First-principles data

Compound, measured, Functional, Result
Mg0.25Zn0.75O/ZnO on GaN(0001), -, HSE06 with spin–orbit coupling, conduction band discontinuity ΔEc (positive if higher in ZnO) -0.338 eV; computed bandgap of Mg0.25Zn0.75O 3.022 eV; computed bandgap of ZnO 2.459 eV
Si/SiGe (12.5% Ge) heterostructure on Si(110), -, HSE06 with spin–orbit coupling, conduction band discontinuity ΔEc (positive if higher in Si0.875Ge0.125) 0.033 eV; valence band discontinuity ΔEv (positive if higher in Si) -0.139 eV; computed bandgap of Si 1.123 eV; computed bandgap of Si0.875Ge0.125 1.016 eV
AlP/GaP heterostructure on GaAs0.1875P0.8125(001), the interface of AlP with GaP (zincblende): valence band offset = 0.55 eV (GaP's edge is the higher), HSE06 with spin–orbit coupling, conduction band discontinuity ΔEc (positive if higher in GaP) 0.521 eV; valence band discontinuity ΔEv (positive if higher in AlP) -0.637 eV; computed bandgap of AlP 2.229 eV; computed bandgap of GaP 2.112 eV
CdTe/CdSTe (62.5% Te) heterostructure on CdTe(110), -, HSE06 with spin–orbit coupling, conduction band discontinuity ΔEc (positive if higher in CdS0.375Te0.625) -0.519 eV; valence band discontinuity ΔEv (positive if higher in CdTe) 0.0733 eV; computed bandgap of CdTe 1.27 eV; computed bandgap of CdS0.375Te0.625 0.821 eV